ZnPtSbO6 (space group P-31c) by DFT-r2SCAN -> shear modulus 55.2 GPa, Young's modulus 148 GPa, Poisson ratio 0.34, density 7.81 g/cm³, hydrostatic bulk modulus 140 GPa, universal anisotropy index 1.4
Ag₂Ca₈Ru (space group Cm, no. 8) by DFT-r2SCAN -> plasma frequency 2.51 eV, rms Fermi velocity 3.53 ×10⁵ m/s, resistivity times mean free path 29.1 ×10⁻¹⁶ Ω m², lowest plasma frequency 2.22 eV, highest plasma frequency 2.67 eV, resistivity times mean free path along best axis 24.6 ×10⁻¹⁶ Ω m²